SrCaMo2O8 (I-4)
functional: r²SCAN
cell volume: 332.3 Å³
number of formula units Z: 2

intermetallic Sc2CdGa3 (P3m1)
functional: GGA-PBEsol
cell volume: 109.4 Å³
number of formula units Z: 1
volume per atom: 18.24 Å³

defect chalcopyrite ZnIn2Se4
functional: r2SCAN+rVV10
cell volume: 375.1 Å³
number of formula units Z: 2
volume per atom: 26.79 Å³

NaCl-type BaSe
functional: GGA-PBEsol
cell volume (Z = 4): 280.8 Å³
volume per atom: 35.10 Å³

HfZrTi2O8 (C222)
functional: GGA-PBEsol
cell volume: 304.1 Å³
number of formula units Z: 2
volume per atom: 12.67 Å³

Ca2Pt2Ge (calcium platinum germanide) (Fdd2)
functional: r²SCAN
cell volume (Z = 8): 854.6 Å³

TlAsSe2 (P21/c)
functional: PBE0
remark: it relaxed far from the starting structure
cell volume: 1964 Å³
number of formula units Z: 16

SrAuZnSi2 (strontium gold zinc silicide) (I-4m2)
functional: r²SCAN
cell volume: 192.6 Å³
number of atoms in the cell: 10

Li2BaGeS4 (I-42m)
functional: GGA-PBEsol
cell volume (Z = 2): 349.3 Å³

CdHgSeTe (R3m)
functional: Stillinger-Weber (force field)
cell volume (hexagonal axes, 12 atoms): 370.7 Å³

Zr3AuN (Pm-3m)
functional: GGA-PBEsol
cell volume (Z = 1): 85.78 Å³

intermetallic YOs (P63/mmc)
functional: HSE03
cell volume (4 atoms): 93.45 Å³
volume per atom: 23.36 Å³

CuGe3Si (P-3m1)
functional: r²SCAN
cell volume: 986.5 Å³
number of atoms in the cell: 50
volume per atom: 19.73 Å³

In4O4SeS (P-6m2)
functional: SevenNet-0 (machine-learned potential)
cell volume: 158.2 Å³
number of atoms in the cell: 10
volume per atom: 15.82 Å³

Hf4TeSe3 (I4mm)
functional: HSE06+D3(BJ)
cell volume: 317.0 Å³
number of formula units Z: 2
volume per atom: 19.81 Å³

LaAlH6 (lanthanum aluminum hydride) (R-3m)
functional: r²SCAN
cell volume (hexagonal axes, 24 atoms): 231.8 Å³